DFT results

Cesium-site barium in orthorhombic caesium sulphate (Cs2SO4) in Pnma (site 4c at 0.01 0.25 0.2, in the growth that favours it most) was studied in r2SCAN with HSE06 band edges (remark: further charges may be stable), where its defect formation energy E^f for a mid-gap Fermi level equals -0.01 eV.
triclinic AgRb2PS4 in P-1 was studied in r2SCAN+rVV10, where its mean Bader basin volume V_Bader of Rb equals 28.1 Å³, its mean Bader basin volume V_Bader of Ag equals 21.8 Å³, its mean Bader basin volume V_Bader of P equals 10.4 Å³ and its mean Bader basin volume V_Bader of S equals 31.1 Å³.
monoclinic Nb2TaSe6H3 in Cm was studied in r2SCAN+D3(BJ) (remark: doubtful), where its electron band mass equals 0.60 m_0.
Within r2SCAN meta-GGA, hexagonal Sn2Pd6Ge in P-62m is found to have a zz component of the Sn electric-field-gradient tensor in its principal axis system of 12.1 ×10²¹ V/m², an EFG asymmetry (Sn) of 0.00, a zz component of the Ge electric-field-gradient tensor in its principal axis system of -0.84 ×10²¹ V/m², an EFG asymmetry (Ge) of 0.00, a modulus of the germanium nuclear quadrupole coupling e²Qq/h of 4.00 MHz and a max. NQR freq. (Ge) of 0.666 MHz.
Within r2SCAN meta-GGA, the (001) facet of monoclinic Nb13CuO33 in C2/m (a half layer of NbO termination above O) is found to have a surface energy σ of 1.19 J/m^2.
orthorhombic Cr2BaS4 in Pmmn (at 600 K) was studied in r2SCAN meta-GGA, where its frequency ω at which the normalized cumulative κ_L reaches 50% equals 88 cm-1 and its frequency ω at which the normalized cumulative κ_L reaches 90% equals 197 cm-1.
triclinic Te2O3F2 in P-1 (+2% biaxial strain in the (001) plane, other dimensions held) was studied in HSE06+D3(BJ), where its lowest zone-centre optic mode frequency (negative when imaginary) equals 75.30 cm-1.
Within r2SCAN+rVV10, Sm16Zn7GaSb32 in I-42m (remark: 4f moments left out) is found to have a net magnetic moment μ of 0.00 μB/atom.
tetragonal Sn2LaSr in P4/mmm was studied in r2SCAN meta-GGA, where its average volume per atom equals 31.3 Å^3/atom.
Within CHGNet 0.3.0 (machine-learned potential), orthorhombic Cr2IrSbO8 in Cmmm (+1.5% uniaxial strain along [001]) is found to have an elastic strain energy of 1.803 meV atom⁻¹ and an applied uniaxial stress (σ > 0 for tension) of 3.561 GPa.
Within r2SCAN meta-GGA, rhombohedral Zn12Mg5Sr2 in R-3m is found to have a calculated band gap of 0.00 eV.
orthorhombic MoW in Cmme was studied in r2SCAN meta-GGA, where its N(E_F) with SOC equals 0.44 per eV per atom.
orthorhombic Nb2TaGe6 in C222 was studied in r2SCAN meta-GGA, where its number of 5d electrons per tantalum atom in filled states equals 4.2, its Ta 5d-band center vs. E_F (occupied states) equals -2.80 eV, its number of 4d electrons per niobium atom in filled states equals 4.5, its Nb 4d-band center vs. E_F (occupied states) equals -2.70 eV, its number of 4s electrons per germanium atom in filled states equals 1.3 and its Ge 4s-band center vs. E_F (occupied states) equals -8.93 eV.
tetragonal LaAg3Ca2 in P4/mmm (on the lattice of Ca2Mg3La) was studied in r2SCAN meta-GGA, where its ρλ product along [001] equals 17.12 10⁻¹⁶ Ω m².
monoclinic CuSbBO5 in C2/c was studied in r2SCAN meta-GGA, where its magnitude of the spin contribution to the copper magnetic moment in the presence of SOC equals 0.65 Bohr magnetons.
Within r2SCAN meta-GGA, rhombohedral Ag2Mg15Sr2 in R-3m is found to have a plasma energy of 4.14 eV, a root-mean-square Fermi velocity of 5.86 ×10⁵ m/s, a bulk resistivity × electron mean free path of 18.3 ×10⁻¹⁶ Ω m², a min. plasma freq. of 3.73 eV, a largest principal plasma frequency of 4.86 eV and a ρ × λ (best axis) of 14.1 ×10⁻¹⁶ Ω m².
Within r2SCAN meta-GGA, the (114) surface of Ta3Mo in Immm is found to have a surface energy σ of 3.04 J/m^2.
Within r2SCAN meta-GGA, the Al 2p core level of AlB2 in P6/mmm (reference: aluminium, in space group 225) is found to have a BE relative to E_F of 74.14 eV, a core-level ΔE_b of 1.44 eV, an initial-state contribution to the binding energy shift of 1.33 eV and a final-state relaxation component of ΔBE of 0.11 eV.
Within r2SCAN meta-GGA, monoclinic Ca2Ra3Si2N6 in C2/c is found to have a number of 3p electrons per silicon atom in filled states of 1.2, a mean energy of the filled silicon 3p states measured from the valence band edge of -3.52 eV, a number of 2p electrons per nitrogen atom in filled states of 4.7 and a mean energy of the filled nitrogen 2p states measured from the valence band edge of -1.87 eV.
A defect pair of substitutional sulfur and a silicon interstitial in c-elemental silicon was studied in HSE06 hybrid DFT (remark: S_Si–Si_i(0) has rearranged away from the named sites), where its binding energy E_b (S_Si[0] + Si_i[0] -> (S_Si–Si_i)[0], positive if bound) equals 4.21 eV.
Sc5Se6 in C2/m was studied in r2SCAN meta-GGA, where its Bader partial charge averaged over Sc sites equals 1.67 e and its Bader partial charge averaged over Se sites equals -1.39 e.
SrIr6SiSb3 in P-6m2 was studied in r2SCAN meta-GGA, where its imaginary part of the interband dielectric function at 0.5 eV equals 41, its imaginary part of the interband dielectric function at 0.75 eV equals 32, its imaginary part of the interband dielectric function at 1 eV equals 22, its imaginary part of the interband dielectric function at 1.25 eV equals 17, its imaginary part of the interband dielectric function at 1.5 eV equals 17 and its imaginary part of the interband dielectric function at 2 eV equals 21.
Within r2SCAN meta-GGA, tetragonal CuPdSr2N in P4/mmm is found to have a density of electronic states at ε_F of 0.18 per eV per atom.
Within r2SCAN meta-GGA, monoclinic Fe12Gd2P7 in Pm is found to have a C44 of 86.6 GPa, a C55 of 85.8 GPa, a C66 of 84.7 GPa, a C15 of 6.6 GPa, a C25 of -6.0 GPa and a C35 of 2.6 GPa.